First-principles data

Sc2(CN2)3 [R-3c], at T = 300 K by DFT-r2SCAN -> thermal-conductivity-weighted median phonon group velocity 3.2 km/s
LaYO2Se [P21/m], at 300 K by DFT-r2SCAN -> median speed of the phonons responsible for heat conduction along the hardest heat-flow direction 1.9 km/s, median lifetime of heat-carrying phonons along the direction of lowest thermal conductivity 19 ps
Cu2MoSe4 [I-42m], at T = 300 K by r2SCAN+rVV10 -> median speed of heat-carrying phonons along the highest-κ direction 1.6 km/s, κ-weighted median phonon lifetime for transport along the most conductive direction 20 ps
SrAl2GeO6 [C2/c], at T = 300 K by DFT-r2SCAN -> median speed of heat-carrying phonons along the highest-κ direction 2.5 km/s, κ-weighted median phonon lifetime for transport along the most conductive direction 4.0 ps